Simulation summary

| crystal | symmetry | functional | result |
|---|---|---|---|
| PdSiS3 | Pmma | HSE | cell volume V 259.1 Å³; number of atoms in the cell 10; volume per atom 25.91 Å³ |
| HgZn2CdSeTe3 | Cm | HSE | volume of the conventional unit cell (16 atoms) 487.9 Å³ |